crystal  space group  case  method  result
La₂Te(1 0 1) surface  I4/mmm, No. 139  La-terminated, with La and La beneath  r2SCAN+rVV10  work function 3.0 eV
AcSbO₂Se  Cmcm, No. 63  -  r2SCAN  distance to the next valence band 0.00 eV